* matlockite-type BaFBr [P4/nmm]: PBEsol unit cell volume (Z = 2) 147.8 Å³
* Hg4SeSTe2 [#6]: PET-OMat-S (machine-learned potential) unit cell volume 262.9 Å³, number of formula units Z 1
* NbSi$_4$CGe$_4$ [R3m, no. 160]: rev-vdW-DF2 unit cell volume (hexagonal axes) 583.8 Å³, number of formula units Z 3
* MnSiF$_6$ (manganese fluorosilicate) [R-3, no. 148]: HSE06 unit cell volume (hexagonal axes, Z = 3) 309.4 Å³